{"compound": "Sn5SSe4 (100)", "space_group": "I4/mmm, No. 139", "system": "8.4 Å film", "method": "TM", "surface ionization energy [eV]": 4.60}
{"compound": "Li5La5Si4N12 (100)", "space_group": "P-4b2, No. 117", "system": "Si-terminated, with LiN beneath, from the bulk band edges", "method": "r²SCAN", "surface ionization energy [eV]": 4.35}
{"compound": "KNa2FeO3 (110)", "space_group": "Pnma, No. 62", "system": "KFeO-terminated, with Na4O4 beneath, from the bulk band edges", "method": "r2SCAN+U", "surface ionization energy [eV]": 3.84}
{"compound": "Na2ScO6I", "space_group": "R-3", "system": "(11-20) surface, 8.2 Å film", "method": "r2SCAN+D3(BJ)", "surface ionization energy [eV]": 6.52}